Computed values

crystal, space group, theory, result
Y₃Zr₃Rh₉Si₂, "P-62m, #189", r2SCAN, free-carrier plasma energy without interband screening 3.15 eV; lowest bare plasma energy over all polarisations 1.72 eV; lowest plasmon excitation energy 12.73 eV; plasmonic quality factor −ε_1/ε_2 at 633 nm 0.05; opaque-surface solar absorptance α_sol 44 %; visible transmittance T_vis at a film thickness of 10 nm 27 %
Sr₂Au₆ZnGe, "C2/m, #12", r2SCAN, free-carrier plasma energy without interband screening 3.97 eV; lowest bare plasma energy over all polarisations 3.11 eV; plasmonic quality factor −ε_1/ε_2 at 633 nm 0.75; opaque-surface solar absorptance α_sol 33 %; visible transmittance T_vis at a film thickness of 10 nm 33 %; spectral width of the indefinite-permittivity range 0.00 eV
Ta5Mo4, P-3m1, r2SCAN, free-carrier plasma energy without interband screening 6.50 eV; lowest bare plasma energy over all polarisations 6.09 eV; lowest plasmon excitation energy 14.92 eV; plasmonic quality factor −ε_1/ε_2 at 633 nm 0.00; opaque-surface solar absorptance α_sol 35 %; visible transmittance T_vis at a film thickness of 10 nm 19 %
Y₄AlTe₃, "Cmmm, #65", r2SCAN+rVV10, free-carrier plasma energy without interband screening 3.34 eV; lowest bare plasma energy over all polarisations 3.09 eV; lowest plasmon excitation energy 15.34 eV; opaque-surface solar absorptance α_sol 58 %; visible transmittance T_vis at a film thickness of 10 nm 50 %; spectral width of the indefinite-permittivity range 0.00 eV
Ni₃PtGa₄, "R3, #146", r2SCAN, free-carrier plasma energy without interband screening 3.17 eV; lowest plasmon excitation energy 17.68 eV; opaque-surface solar absorptance α_sol 45 %; visible transmittance T_vis at a film thickness of 10 nm 20 %; spectral width of the indefinite-permittivity range 0.00 eV; average interband dielectric loss factor ε″ over the 800–2500 nm band 37
Y₂AuB₂, "Cmmm, #65", r2SCAN, free-carrier plasma energy without interband screening 5.51 eV; lowest bare plasma energy over all polarisations 4.36 eV; lowest plasmon excitation energy 14.70 eV; plasmonic quality factor −ε_1/ε_2 at 633 nm 0.51; opaque-surface solar absorptance α_sol 40 %; visible transmittance T_vis at a film thickness of 10 nm 50 %
ScRu₄Ga₃, "Pmmm, #47", r2SCAN, free-carrier plasma energy without interband screening 4.80 eV; lowest bare plasma energy over all polarisations 3.40 eV; lowest plasmon excitation energy 19.04 eV; opaque-surface solar absorptance α_sol 41 %; visible transmittance T_vis at a film thickness of 10 nm 39 %; spectral width of the indefinite-permittivity range 0.00 eV
Zr₃Cu₄Si₄, "Immm, #71", r2SCAN, free-carrier plasma energy without interband screening 3.44 eV; lowest bare plasma energy over all polarisations 3.15 eV; lowest plasmon excitation energy 17.78 eV; opaque-surface solar absorptance α_sol 49 %; visible transmittance T_vis at a film thickness of 10 nm 19 %; spectral width of the indefinite-permittivity range 0.00 eV
BaPdAs₂, "Cmcm, #63", r2SCAN, free-carrier plasma energy without interband screening 3.79 eV; lowest bare plasma energy over all polarisations 2.03 eV; lowest plasmon excitation energy 12.11 eV; plasmonic quality factor −ε_1/ε_2 at 633 nm 0.19; opaque-surface solar absorptance α_sol 46 %; visible transmittance T_vis at a film thickness of 10 nm 46 %
Mg₃ZrZn₄, "P4/mmm, #123", r2SCAN, free-carrier plasma energy without interband screening 5.26 eV; lowest bare plasma energy over all polarisations 4.45 eV; lowest plasmon excitation energy 13.44 eV; plasmonic quality factor −ε_1/ε_2 at 633 nm 0.21; opaque-surface solar absorptance α_sol 38 %; visible transmittance T_vis at a film thickness of 10 nm 20 %
La2Rh4GaGe3, P-4m2, r2SCAN, free-carrier plasma energy without interband screening 3.76 eV; lowest bare plasma energy over all polarisations 2.17 eV; lowest plasmon excitation energy 14.58 eV; plasmonic quality factor −ε_1/ε_2 at 633 nm 0.03; opaque-surface solar absorptance α_sol 42 %; visible transmittance T_vis at a film thickness of 10 nm 31 %
Zr₂IrZn₁₆, "R3m, #160", r2SCAN, free-carrier plasma energy without interband screening 2.98 eV; lowest bare plasma energy over all polarisations 2.57 eV; lowest plasmon excitation energy 13.78 eV; opaque-surface solar absorptance α_sol 41 %; visible transmittance T_vis at a film thickness of 10 nm 24 %; spectral width of the indefinite-permittivity range 0.00 eV